First-principles data

Compound  Symmetry  Theory  Result
Os2TaAl  Fm-3m  r²SCAN  volume of the unit cell (16 atoms) 237.0 Å³
Rb2NaTcO4  I-4  r²SCAN+D3(BJ)  volume of the unit cell (Z = 2) 286.3 Å³; volume per atom 17.89 Å³
Hf2Ir5Mn  Amm2  r²SCAN  volume of the unit cell (16 atoms) 247.8 Å³; volume per atom 15.49 Å³
CaIn2Te3S  C2  PBEsol  volume of the unit cell (Z = 2) 428.9 Å³
LiPbVF6  P-31c  PBE+U  volume of the unit cell 263.0 Å³; number of atoms in the cell 18
ilmenite-type lithium niobate  R-3  PET-OMAD-S (machine-learned potential)  volume of the unit cell (hexagonal axes, Z = 6) 330.8 Å³
LiLu2RuO6  C2/m  SevenNet-l3i5 (machine-learned potential)  volume of the unit cell 233.4 Å³; number of atoms in the cell 20
Cu2AgAu7AlO2  P3m1  r²SCAN+rVV10  volume of the unit cell (13 atoms) 189.4 Å³